Computed values

| Formula | Space group | System | Functional | Remark | Defect formation energy at mid-gap [eV] |
|---|---|---|---|---|---|
| Cu2InAlTe4 | I-4 | Al on In's site, in the growth that favours it most | r²SCAN+rVV10 with HSE06 band edges | - | 0.02 |
| wurtzite-derived BeSiN2 | - | Be_i center, optimal growth conditions for forming the defect | r²SCAN with HSE06 band edges | further charges may be stable | 4.05 |
| BaBiSbO6 | #163 | Nd_Bi center, in equilibrium with the competing phases the host would decompose into | r²SCAN with HSE06 band edges | - | 3.83 |
| Zr3SiO8 | #121 | H_i center, optimal growth conditions for forming the defect | r²SCAN with HSE06 band edges | - | 1.13 |
| Mg3Se2S | #9 | Vac_Se center, lattice site 4a (0.38 0.08 0.13), growth environment most favourable for its incorporation | r²SCAN+rVV10 with HSE06 band edges | - | 1.46 |
| cubic Mg3P2 | - | O_P center, position 24d, fractional coordinates 0.27, 0, 0.25, growth limit with the lowest E_form for this defect | r²SCAN with HSE06 band edges | - | 1.67 |
| Ba2AgSb | #225 | Sn_Sb center, optimal growth conditions for forming the defect | r²SCAN+rVV10 with HSE06 band edges | - | 0.18 |
| β-Si3N4 | - | P_Si center, optimal growth conditions for forming the defect | r²SCAN with HSE06 band edges | - | 1.33 |
| ZnBeSe2 | #122 | Se_Zn center, optimal growth conditions for forming the defect | r²SCAN with HSE06 band edges | - | 1.93 |
| ordered CdSiAs0.5P1.5 | #5 | Vac_Si center, optimal growth conditions for forming the defect | r²SCAN with HSE06 band edges | further charges may be stable | 2.30 |
| Cu3SbSe3 | #62 | Se_Sb center, optimal growth conditions for forming the defect | r²SCAN with HSE06 band edges | - | 1.34 |
| In4Sn3O12 | P1 | Al on Sn's site, site 1a at 0.4 0.69 0.86, in the growth that favours it most | r²SCAN with HSE06 band edges | - | 1.93 |
| Zr3GeO8 | #121 | H_i center, optimal growth conditions for forming the defect | r²SCAN with HSE06 band edges | - | 1.11 |
| Be4Te3Se | P-4m2 | V on Be's site, site 2g at 0 0.5 0.61, in the growth that favours it most | r²SCAN with HSE06 band edges | - | 1.18 |
| YIn3S6 | P21/m | Fe on In's site, site 2e at 0.98 0.25 0.7, in the growth that favours it most | r²SCAN with HSE06 band edges | further charges may be stable | 0.59 |
| MgGa2SiN4 | #121 | Vac_N center, optimal growth conditions for forming the defect | r²SCAN with HSE06 band edges | - | 2.32 |
| ordered LiBaSb0.5As0.5 | #187 | O_Sb center, optimal growth conditions for forming the defect | r²SCAN+rVV10 with HSE06 band edges | - | 1.53 |
| triclinic WO3 | - | Li_i center, optimal growth conditions for forming the defect | r²SCAN with HSE06 band edges | - | -1.16 |
| PdGeO4 | #12 | Vac_Ge center, in equilibrium with the competing phases the host would decompose into | r²SCAN+rVV10 with HSE06 band edges | - | 4.54 |
| CdTe | - | Cu_i center, optimal growth conditions for forming the defect | r²SCAN+rVV10 with HSE06 band edges | - | 1.01 |
| ordered ZnSe0.25S0.75 | #215 | F_Se center, optimal growth conditions for forming the defect | r²SCAN with HSE06 band edges | - | 1.00 |
| Ba2InGaO5 | #74 | In_Ga center, optimal growth conditions for forming the defect | r²SCAN with HSE06 band edges | - | 0.51 |
| BaAl4O7 | #62 | Cl_O center, position 8d, fractional coordinates 0.11, 0.61, 0.65, growth limit with the lowest E_form for this defect | r²SCAN with HSE06 band edges | further charges may be stable | 0.10 |
| ordered CaMgGe0.5Si0.5 | #99 | Dy_Ca center, lattice site 1a (0 0 0), growth environment most favourable for its incorporation | r²SCAN with HSE06 band edges | - | 0.57 |
| Zn2Ge2As3P | C2 | O on As's site, site 2a at 0 0.74 0, in the growth that favours it most | r²SCAN with HSE06 band edges | further charges may be stable | 2.11 |
| AgAuIn2O4 | #187 | H_i center, in equilibrium with the competing phases the host would decompose into | r²SCAN with HSE06 band edges | - | 1.62 |
| Pr2O2Te | #139 | F_Te center, optimal growth conditions for forming the defect | r²SCAN with HSE06 band edges | - | 0.13 |
| SrZn2As2 | P-3m1 | Zn vacancy, in the growth that favours it most | r²SCAN with HSE06 band edges | - | 0.55 |
| Ag2TeS3 | Cc | Cl on S's site, site 4a at 0.26 0.46 0.68, in the growth that favours it most | r²SCAN with HSE06 band edges | - | 0.75 |
| Li3SbO4 | #13 | Vac_Li center, Wyckoff position 2f (0.5, 0.89, 0.25), growth conditions most favorable for the defect | r²SCAN with HSE06 band edges | further charges may be stable | 0.98 |
| Be(H2PO2)2 | #92 | Li_i center, in equilibrium with the competing phases the host would decompose into | r²SCAN+rVV10 with HSE06 band edges | further charges may be stable | 1.72 |
| BaIn2O4 | P21/m | interstitial O, in the growth that favours it most | r²SCAN with HSE06 band edges | - | 2.02 |